Simulation summary

## tetragonal NiTaF₆ in I4/mmm, #139
GGA-PBEsol results
net magnetic moment μ: 0.13 Bohr magnetons per atom

## monoclinic LiPuBr₄ in P2/m, #10
r2SCAN+rVV10 results
net magnetic moment μ: 0.00 Bohr magnetons per atom

## trigonal RbAgScBr₆ in P312, #149
r2SCAN+rVV10 results
net magnetic moment μ: 0.11 Bohr magnetons per atom

## triclinic NbO₂(NO₃) in P1̄, #2
rev-vdW-DF2 results
net magnetic moment μ: 0.00 Bohr magnetons per atom

## monoclinic TlIn₂NpCl₆ in C2/m, #12
r2SCAN+rVV10 results
net magnetic moment μ: 0.00 Bohr magnetons per atom

## cubic KLi₄Zn₃F₁₂ in Im3̄, #204
r²SCAN results
net magnetic moment μ: 0.05 Bohr magnetons per atom

## tetragonal LaAuSb₂ in P4/nmm, #129
rev-vdW-DF2 results
net magnetic moment μ: 0.00 Bohr magnetons per atom

## cubic manganese aluminum in Pm3̄m, #221, +1.6% isotropic strain within the (001) plane
PBEsol+SOC results
net magnetic moment μ: 0.93 Bohr magnetons per atom

## orthorhombic chromium(II) chloride in Pnnm, #58
revTPSS results
remark: in its own antiferromagnetic order
net magnetic moment μ: 0.00 Bohr magnetons per atom

## orthorhombic HfSnS₃ in Pnma, #62
r2SCAN+rVV10 results
net magnetic moment μ: 0.00 Bohr magnetons per atom

## Si2Te in Cmcm
vdW-DF-cx results
net magnetic moment μ: 0.00 Bohr magnetons per atom

## monoclinic tantalum oxytriiodide in P2₁/m, #11
r2SCAN+rVV10 results
net magnetic moment μ: 0.00 Bohr magnetons per atom

## tetragonal MnZn₂ in I4/mmm, #139
r²SCAN results
remark: the magnetic order is undecided
net magnetic moment μ: 1.26 Bohr magnetons per atom

## hexagonal AlTi₂N₃ in P6₃mc, #186
r²SCAN results
net magnetic moment μ: 0.00 Bohr magnetons per atom

## cubic Ru₅Co₃ in Im3̄m, #229
HISS results
remark: doubtful
net magnetic moment μ: 2.16 Bohr magnetons per atom

## tetragonal Ru₂CoAl in P4/mmm, #123
r²SCAN results
net magnetic moment μ: 0.69 Bohr magnetons per atom

## NASICON-type lithium iron(III) phosphate
r2SCAN+U results
net magnetic moment μ: 0.00 Bohr magnetons per atom

## trigonal Li₁₇Zr₉N₁₇ in P3m1, #156
r2SCANh results
net magnetic moment μ: 0.00 Bohr magnetons per atom

## tetragonal Ti₄Mn₃Co in P4/mmm, #123
r²SCAN results
net magnetic moment μ: 0.20 Bohr magnetons per atom

## cubic Cr₆PdPtN₂ in Fm3̄m, #225, under +2.25% shear between [001] and [110]
optB88-vdW results
net magnetic moment μ: 0.00 Bohr magnetons per atom

## Fe2Ga2S5 in P-3m1, +2.4% uniaxial strain along [11-20], other dimensions held
DFT-LDA results
remark: not the ground state
net magnetic moment μ: 0.82 Bohr magnetons per atom

## rhombohedral ScVCr₂O₆ in R3, #146
MS-PBEl results
remark: not the ground state
net magnetic moment μ: 0.80 Bohr magnetons per atom

## BeAl4 in I4/m
r²SCAN results
net magnetic moment μ: 0.00 Bohr magnetons per atom

## VMoSSe3 in P3m1, on the lattice of TaMoSSe3
r2SCAN+D3(BJ) results
net magnetic moment μ: 0.17 Bohr magnetons per atom